formula & symmetry & functional & result & experimental value \\
\hline
potarite (PdHg) & - & r²SCAN & energy above hull (E$_{hull}$) 0.0 meV/atom; atomisation energy per atom 2.51 eV atom⁻¹; density of states at the Fermi level 0.25 per eV per atom; band-structure Sommerfeld coefficient γ$_{band}$ 1.16 mJ/(mol K²); ρ 14.57 g cm⁻³; formation energy with SOC -0.257 eV atom⁻¹ & density = 14.88 g/cm³ (potarite, measured on natural mineral), formation enthalpy = -11.3 kcal/mol \\
ZnAl$_{3}$ & Cmmm, No. 65 & r²SCAN & energy above hull (E$_{hull}$) 29 meV/atom; atomisation energy per atom 3.03 eV atom⁻¹; density of states at the Fermi level 0.32 per eV per atom; band-structure Sommerfeld coefficient γ$_{band}$ 3.04 mJ/(mol K²); ρ 3.89 g cm⁻³ & - \\
LaAcCuS$_{4}$ & P2$_{1}$/m, No. 11 & r²SCAN & energy above hull (E$_{hull}$) 12 meV/atom; atomisation energy per atom 5.20 eV atom⁻¹; density of states at the Fermi level 0.09 per eV per atom; band-structure Sommerfeld coefficient γ$_{band}$ 1.54 mJ/(mol K²); ρ 5.75 g cm⁻³; formation energy with SOC -1.891 eV atom⁻¹ & - \\
MnRh3Al2 & P-3m1 & r²SCAN & energy above hull (E$_{hull}$) 0.0 meV/atom; atomisation energy per atom 5.43 eV atom⁻¹; density of states at the Fermi level 0.21 per eV per atom; band-structure Sommerfeld coefficient γ$_{band}$ 3.00 mJ/(mol K²); ρ 8.58 g cm⁻³ & - \\
Sc$_{3}$MoB$_{7}$ & Cmcm, No. 63 & r²SCAN & energy above hull (E$_{hull}$) 70 meV/atom; atomisation energy per atom 6.33 eV atom⁻¹; density of states at the Fermi level 0.14 per eV per atom; band-structure Sommerfeld coefficient γ$_{band}$ 3.6 mJ/(mol K²); ρ 4.45 g cm⁻³ & - \\
Y$_{3}$CoRh & P2$_{1}$/m, No. 11 & r²SCAN & energy above hull (E$_{hull}$) 40 meV/atom; atomisation energy per atom 4.92 eV atom⁻¹; density of states at the Fermi level 0.68 per eV per atom; band-structure Sommerfeld coefficient γ$_{band}$ 8.00 mJ/(mol K²); ρ 6.14 g cm⁻³ & - \\
NiPt$_{6}$Ga$_{2}$ & C2/m, No. 12 & r²SCAN & energy above hull (E$_{hull}$) 66 meV/atom; atomisation energy per atom 5.31 eV atom⁻¹; density of states at the Fermi level 0.59 per eV per atom; band-structure Sommerfeld coefficient γ$_{band}$ 12.51 mJ/(mol K²); ρ 17.24 g cm⁻³; formation energy with SOC -0.346 eV atom⁻¹ & - \\
Hf5VRh4 & P4/mmm & r²SCAN & energy above hull (E$_{hull}$) 34 meV/atom; atomisation energy per atom 6.56 eV atom⁻¹; density of states at the Fermi level 0.71 per eV per atom; band-structure Sommerfeld coefficient γ$_{band}$ 16.7 mJ/(mol K²); ρ 12.95 g cm⁻³; formation energy with SOC -0.744 eV atom⁻¹ & - \\
Sr$_{4}$CuAg$_{3}$ & Pmm2, No. 25 & r²SCAN & energy above hull (E$_{hull}$) 20 meV/atom; atomisation energy per atom 2.68 eV atom⁻¹; density of states at the Fermi level 0.59 per eV per atom; band-structure Sommerfeld coefficient γ$_{band}$ 11.20 mJ/(mol K²); ρ 4.97 g cm⁻³ & - \\
MgZrIn & P6$_{3}$/mmc, No. 194 & r²SCAN & energy above hull (E$_{hull}$) 35 meV/atom; atomisation energy per atom 3.55 eV atom⁻¹; density of states at the Fermi level 0.39 per eV per atom; band-structure Sommerfeld coefficient γ$_{band}$ 2.73 mJ/(mol K²); ρ 5.90 g cm⁻³ & - \\
La$_{4}$Pt$_{2}$Au & I4$_{1}$/amd, No. 141 & r²SCAN & energy above hull (E$_{hull}$) 80 meV/atom; atomisation energy per atom 5.30 eV atom⁻¹; density of states at the Fermi level 1.09 per eV per atom; band-structure Sommerfeld coefficient γ$_{band}$ 17.99 mJ/(mol K²); ρ 8.81 g cm⁻³; formation energy with SOC -0.926 eV atom⁻¹ & - \\
Hf4AlC2Sb & P-6m2 & r²SCAN & energy above hull (E$_{hull}$) 44 meV/atom; atomisation energy per atom 6.64 eV atom⁻¹; density of states at the Fermi level 0.28 per eV per atom; band-structure Sommerfeld coefficient γ$_{band}$ 5.36 mJ/(mol K²); ρ 10.88 g cm⁻³; formation energy with SOC -0.788 eV atom⁻¹ & - \\
ScNi$_{2}$B$_{2}$ & C2/c, No. 15 & r²SCAN & energy above hull (E$_{hull}$) 50 meV/atom; atomisation energy per atom 5.72 eV atom⁻¹; density of states at the Fermi level 0.53 per eV per atom; band-structure Sommerfeld coefficient γ$_{band}$ 6.30 mJ/(mol K²); ρ 5.56 g cm⁻³ & - \\
LaNi$_{4}$Ag & P$\bar{6}$m2, No. 187 & r²SCAN & energy above hull (E$_{hull}$) 117 meV/atom; atomisation energy per atom 4.35 eV atom⁻¹; density of states at the Fermi level 0.85 per eV per atom; band-structure Sommerfeld coefficient γ$_{band}$ 12.06 mJ/(mol K²); ρ 8.64 g cm⁻³ & - \\
LaRuAsF & P4/nmm & r²SCAN & energy above hull (E$_{hull}$) 37 meV/atom; atomisation energy per atom 5.63 eV atom⁻¹; density of states at the Fermi level 0.61 per eV per atom; band-structure Sommerfeld coefficient γ$_{band}$ 5.72 mJ/(mol K²); ρ 7.73 g cm⁻³ & - \\
Y$_{6}$IrSe$_{3}$S$_{2}$ & C2/m, No. 12 & r²SCAN & energy above hull (E$_{hull}$) 18 meV/atom; atomisation energy per atom 5.71 eV atom⁻¹; density of states at the Fermi level 0.40 per eV per atom; band-structure Sommerfeld coefficient γ$_{band}$ 11.3 mJ/(mol K²); ρ 6.09 g cm⁻³; formation energy with SOC -1.933 eV atom⁻¹ & - \\